## LiNbO3-type PbZnO3, n-type carriers
r2SCAN+SOC results
remark: The undoped crystal's own electrons and holes change the coefficient by 10 μV/K or more up to 10¹⁸ per cm³ at 300 K, up to 10¹⁹ at 600 K and up to 10¹⁹ at 900 K, and the second set's often at heavier doping and lower temperature too. Those values hang on the gap, and on giving electrons and holes the same relaxation time. r2SCAN usually makes a gap too narrow. HSE06 gives these bands a gap of 1.19 eV
Seebeck coefficient at 600 K and a carrier concentration of 1e+18 cm⁻³: -153 uV/K
Seebeck coefficient at 600 K and a carrier concentration of 1e+19 cm⁻³: -148 uV/K
Seebeck coefficient at 600 K and a carrier concentration of 1e+20 cm⁻³: -58 uV/K

## VO(PO4) in P4/n, holes
HSE06+SOC results
Seebeck coefficient at 600 K and a carrier concentration of 1e+18 cm⁻³: 703 uV/K
Seebeck coefficient at 600 K and a carrier concentration of 1e+19 cm⁻³: 505 uV/K
Seebeck coefficient at 600 K and a carrier concentration of 1e+20 cm⁻³: 310 uV/K
Seebeck coefficient at 600 K and a carrier concentration of 1e+21 cm⁻³: 140 uV/K

## Ca4NF5 in Immm, orthorhombic, holes in the valence band
HSE06+SOC results
Seebeck coefficient at 600 K and a carrier concentration of 1e+18 cm⁻³: 769 uV/K
Seebeck coefficient at 600 K and a carrier concentration of 1e+19 cm⁻³: 571 uV/K
Seebeck coefficient at 600 K and a carrier concentration of 1e+20 cm⁻³: 374 uV/K
Seebeck coefficient at 600 K and a carrier concentration of 1e+21 cm⁻³: 184 uV/K

## SrSnSiO5 in C2/c, holes
HSE06+SOC results
Seebeck coefficient at 600 K and a carrier concentration of 1e+18 cm⁻³: 743 uV/K
Seebeck coefficient at 600 K and a carrier concentration of 1e+19 cm⁻³: 544 uV/K
Seebeck coefficient at 600 K and a carrier concentration of 1e+20 cm⁻³: 346 uV/K
Seebeck coefficient at 600 K and a carrier concentration of 1e+21 cm⁻³: 147 uV/K

## delta-GaSe, holes in the valence band
r2SCAN+SOC results
Seebeck coefficient at 600 K and a carrier concentration of 1e+18 cm⁻³: 542 uV/K
Seebeck coefficient at 600 K and a carrier concentration of 1e+19 cm⁻³: 344 uV/K
Seebeck coefficient at 600 K and a carrier concentration of 1e+21 cm⁻³: 34 uV/K

## PtIn6Ge2O9 in Fm-3m, cubic, n-type carriers
HSE06+SOC results
Seebeck coefficient at 600 K and a carrier concentration of 1e+18 cm⁻³: -554 uV/K
Seebeck coefficient at 600 K and a carrier concentration of 1e+19 cm⁻³: -358 uV/K
Seebeck coefficient at 600 K and a carrier concentration of 1e+20 cm⁻³: -173 uV/K
Seebeck coefficient at 600 K and a carrier concentration of 1e+21 cm⁻³: -51 uV/K

## AlVO4 in Cmcm, orthorhombic, n-type carriers
HSE06+SOC results
Seebeck coefficient at 600 K and a carrier concentration of 1e+18 cm⁻³: -860 uV/K
Seebeck coefficient at 600 K and a carrier concentration of 1e+19 cm⁻³: -662 uV/K
Seebeck coefficient at 600 K and a carrier concentration of 1e+20 cm⁻³: -464 uV/K
Seebeck coefficient at 600 K and a carrier concentration of 1e+21 cm⁻³: -269 uV/K

## YZnSn in P63/mmc, hexagonal, holes in the valence band
r2SCAN+SOC results
remark: The undoped crystal's own electrons and holes change the coefficient by 10 μV/K or more up to 10²¹ per cm³ at 300 K, up to 10²¹ at 600 K and up to 10²¹ at 900 K, and the second set's often at heavier doping and lower temperature too. Those values, of which some even have their sign reversed, hang on the overlap, and on giving electrons and holes the same relaxation time. r2SCAN can close a real gap. HSE06 gives these bands no gap
Seebeck coefficient at 600 K and a carrier concentration of 1e+18 cm⁻³: -22 uV/K
Seebeck coefficient at 600 K and a carrier concentration of 1e+19 cm⁻³: -22 uV/K
Seebeck coefficient at 600 K and a carrier concentration of 1e+20 cm⁻³: -21 uV/K
Seebeck coefficient at 600 K and a carrier concentration of 1e+21 cm⁻³: -6 uV/K